{"compound": "Lu3RuO7", "space_group": "Amm2", "method": "r2SCAN", "unit cell volume (Z = 4) [Å³]": 538.6, "volume per atom [Å³]": 12.24}
{"compound": "CsBrO3", "space_group": "R3m", "method": "r2SCAN", "cell volume (hexagonal axes) [Å³]": 302.6, "number of formula units Z": 3, "volume per atom [Å³]": 20.17}
{"compound": "ordered Cd0.25Hg0.75Te", "space_group": "P-43m", "method": "SevenNet-l3i5 (machine-learned potential)", "volume of the conventional unit cell [Å³]": 294.6, "number of atoms in the cell": 8}
{"compound": "Mn4Nb2O13", "space_group": "C2/m", "method": "r2SCAN", "unit cell volume [Å³]": 453.7, "number of formula units Z": 2}
{"compound": "Au2In2Sn", "space_group": "P-3m1", "method": "r2SCAN", "cell volume V (Z = 1) [Å³]": 119.5}
{"compound": "CaGe2", "space_group": "P-3m1", "method": "PET-OMat-S (machine-learned potential)", "unit cell volume (3 atoms) [Å³]": 70.97, "volume per atom [Å³]": 23.66}
{"compound": "NiSn", "space_group": "P6/mmm", "method": "HSE03", "unit cell volume (6 atoms) [Å³]": 101.8}
{"compound": "TlGeSbCl6", "space_group": "P312", "method": "PET-OMat-S (machine-learned potential)", "volume of the conventional unit cell (9 atoms) [Å³]": 300.9}
{"compound": "YPdAuGe2", "space_group": "I-4m2", "method": "r2SCAN", "volume of the unit cell [Å³]": 189.0, "number of formula units Z": 2}
{"compound": "HgBeZnTe3", "space_group": "P3m1", "method": "r2SCAN", "cell volume (Z = 1) [Å³]": 172.5}
{"compound": "ScH2F", "space_group": "P4/mmm", "method": "PET-MAD-S 1.6 (machine-learned potential)", "conventional cell volume [Å³]": 61.04, "number of formula units Z": 1}
{"compound": "Cu2MnHfS4", "space_group": "Pmc2_1", "method": "r2SCAN+rVV10", "conventional cell volume [Å³]": 287.4, "number of formula units Z": 2}
{"compound": "VTi3", "space_group": "Fm-3m", "method": "PBEsol", "remark": "doubtful", "unit-cell volume (16 atoms) [Å³]": 252.2, "volume per atom [Å³]": 15.76}
{"compound": "CoNiV2P4", "space_group": "P-3m1", "method": "r2SCAN", "unit-cell volume [Å³]": 101.6, "number of formula units Z": 1, "volume per atom [Å³]": 12.70}
{"compound": "CuSnCl3", "space_group": "Pm", "method": "r2SCAN", "cell volume V [Å³]": 137.3, "number of atoms in the cell": 5}
{"compound": "barium monoferrite (BaFe2S4)", "method": "PBE", "conventional cell volume (Z = 2) [Å³]": 313.8}